According to r2SCAN, AlCo2ScY (Imm2) has an electric field gradient (EFG) Vzz at yttrium nuclei of -5.69 ×10²¹ V/m², an EFG asymmetry parameter η at the Y site of 0.82, an electric field gradient (EFG) Vzz at scandium nuclei of -2.98 ×10²¹ V/m², an EFG asymmetry parameter η at the Sc site of 0.64, a size of the Sc NMR quadrupolar coupling CQ of 15.9 MHz and a frequency of the uppermost Sc NQR line of 3.25 MHz.